DFT results

formula, symmetry, functional, result
SrCa2V2O8, R-3, r2SCAN, unit cell volume (hexagonal axes) 509.0 Å³; number of formula units Z 3
Al₄In₂P₂As₃Sb, "Cm, #8", PET-MAD-S 1.6 (machine-learned potential), unit cell volume (24 atoms) 595.2 Å³
Ca₂NH (calcium nitride hydride), "P-3m1, #164", PBE, unit cell volume (4 atoms) 65.66 Å³
V₂B₂As, "R-3m, #166", PBE, unit cell volume (hexagonal axes) 160.8 Å³; number of formula units Z 3
TaZn₂, "Fd-3m, #227", PBEsol, unit cell volume (24 atoms) 344.5 Å³
SrTaIr, P4/nmm, r2SCAN, unit cell volume (Z = 2) 154.2 Å³
rock-salt YP, Fm-3m, PET-OMat-S (machine-learned potential), unit cell volume 182.5 Å³; number of atoms in the cell 8; volume per atom 22.81 Å³
Cu3Au-type Ag₃Au, -, BLYP, unit cell volume (Z = 1) 76.58 Å³
Fe₆Ga₂Al, "C2/m, #12", r2SCAN, unit cell volume (36 atoms) 450.0 Å³
InGaO, P63/mmc, r2SCAN, unit cell volume (Z = 4) 229.6 Å³
Cu₂HgSnTe₂Se₂, "Fmm2, #42", r2SCAN+rVV10, unit cell volume 863.4 Å³; number of atoms in the cell 32
PbSnAs₂, "R3m, #160", PBE+D3(BJ), unit cell volume (hexagonal axes) 403.1 Å³; number of atoms in the cell 12
CoNi₇, "Im-3m, #229", r2SCAN, unit cell volume 170.2 Å³; number of atoms in the cell 16
NbTa₃, "P2/m, #10", PET-OMAD-S (machine-learned potential), unit cell volume 70.57 Å³; number of atoms in the cell 4
Ba₃SnTe₄, "Pm-3m, #221", PET-OMAD-S (machine-learned potential), unit cell volume (8 atoms) 315.8 Å³
ScRhNiZn, "F-43m, #216", r2SCAN, unit cell volume (Z = 4) 225.8 Å³
Zr₃NiIr₂ZnIn₂, "Amm2, #38", r2SCAN, unit cell volume 321.1 Å³; number of atoms in the cell 18
Sr₄Ru₄O₁₁, "Pm, #6", r2SCAN, unit cell volume 243.0 Å³; number of atoms in the cell 19
GaZr, "P-6m2, #187", PBE, unit cell volume 40.11 Å³; number of atoms in the cell 2
Hf₄IrNi₃, "R-3m, #166", PBEsol, "unit cell volume (hexagonal axes, 24 atoms) 382.4 Å³"
YTeS, "Immm, #71", r2SCAN+rVV10, unit cell volume (12 atoms) 313.0 Å³
LiSc₂Ti₂N₅, "P4₁, #76", r2SCAN, unit cell volume (Z = 4) 410.8 Å³; volume per atom 10.27 Å³
SrCa₂Sb₂, "P-3m1, #164", HSE06, unit cell volume 182.8 Å³; number of atoms in the cell 5; volume per atom 36.56 Å³
Nb2AlW12, I4/m, PBEsol, unit cell volume (Z = 2) 474.1 Å³